DFT results

DFT (r2SCAN) run on SrRuRhSb₂ in I4̄m2, #119 finished: reflection dip wavelength λ_dip = 430 nm, dip reflectance = 34 %
DFT (r2SCAN) run on Fe₂CoAl in P4mm, #99 finished: reflection dip wavelength λ_dip = 660 nm, dip reflectance = 55 %